Simulation summary

Calculations on a film of NiGe on GaN(10-10) with r2SCAN with HSE06 band edges (remark: this method failed its lab check) yield an electron barrier of 1.05 eV and a hole barrier of 2.10 eV. With PBEsol, we obtain for TeSeO6 [R-3] (+1.2% uniaxial strain along [0001]) (remark: doubtful) a mean electronic relative permittivity of 6.495 and a long-wavelength refractive index (mean over directions) of 2.548. With r²SCAN, we obtain for YbPdCu4 [F-43m] a volume of 14.2 Å³ per atom. Calculations on SnAu2BaGe [P4/nmm] with r²SCAN yield a permittivity at 633 nm (ε1) of -3.9 and a permittivity at 633 nm (ε2) of 14. With r2SCAN+rVV10, we obtain for Ni(001)/MgTiO3(10−14) (remark: this method failed a lab check: a work of adhesion's change between two substrates) a work of separation of 1.61 J/m², a work of adhesion (at most twice the metal's surface energy) of 1.61 J/m² and a contact angle of 117 degrees. Calculations on α-Pd3Nb with PBEsol+DMFT yield a largest lasting moment of a d shell in the paramagnet of 0.176 μB, a largest instantaneous moment of a d shell of 1.771 μB and a mass enhancement of the quasiparticles of 1.153. Calculations on V2PuRbO8 [C2/m] with r2SCAN shifted to the HSE06 gap yield a refractive index at long wavelengths of 1.94, an electronic permittivity of 3.75, a refractive index at 589 nm of 2.02, a birefringence at long wavelengths of 0.037, a birefringence at 589 nm of 0.019 and an onset of direct absorption at 1 per μm of 2.83 eV. With r2SCAN+rVV10, we obtain for AgK4Br5 [I4] an energy above hull of 30 meV/atom, a cohesive energy of 3.07 eV/atom and a density of 3.40 g/cm³. Calculations on a N-on-O substitution in Sb2S3O12 [P2_1/c] (site 4e at 0.16 0.56 0.4) with HSE06 (remark: further charges may be stable) yield a transition level above valence band (+1/-1) of 1.25 eV and a transition level below conduction band (+1/-1) of 4.33 eV. Calculations on SnPtPdY [F-43m] with r²SCAN yield a formation energy of -0.93 eV per atom. Calculations on a (11-20)-oriented surface of VNb6Rb2Cl18 [R-3] (outermost layer half a plane of Cl, subsurface 2 Cl, Cl, Nb, half a plane of Cl and NbCl, from the bulk band edges) with HSE06 yield a surface ionization energy of 5.57 eV. Calculations on Y2LaTl3S6 [C2/m] with r2SCAN+rVV10 yield a field gradient Vzz (La) of 6.30 ×10²¹ V/m², a field gradient's asymmetry (La) of 0.22, a quadrupole coupling size (La) of 31.4 MHz, a highest NQR line (La) of 6.69 MHz, a field gradient Vzz (Y) of 1.61 ×10²¹ V/m² and a field gradient's asymmetry (Y) of 0.19. With r²SCAN, we obtain for RuSrF6 [R-3m] an energy above hull of 0.0 meV/atom, a cohesive energy of 4.54 eV/atom and a density of 4.75 g/cm³. Calculations on RuMg2H6 [Fm-3m] (at 12 GPa) with PBEsol (remark: doubtful) yield a hole mass (harmonic mean over directions) of 0.854 m_e. With HSE06 with spin–orbit coupling, we obtain for hole carriers in ZnBaAsF [P4/nmm] a Seebeck coefficient at 900 K (doping 1e+18 per cm³) of 515 μV/K, a Seebeck coefficient at 900 K (doping 1e+19 per cm³) of 457 μV/K, a Seebeck coefficient at 900 K (doping 1e+20 per cm³) of 268 μV/K and a Seebeck coefficient at 900 K (doping 1e+21 per cm³) of 101 μV/K. With r²SCAN, we obtain for MgCu2SiSeS3 [Cm] a volume of 19.4 Å³ per atom.